{"formula": "La23GdO32Cl8", "sg": "P4mm", "xc": "r²SCAN", "remark": "the magnetic order is undecided", "magnetic moment per formula unit [μB]": 7.00}
{"formula": "NaLa2Zn5Br2", "sg": "R-3m", "xc": "r²SCAN", "total magnetic moment [μB per formula unit]": 0.00}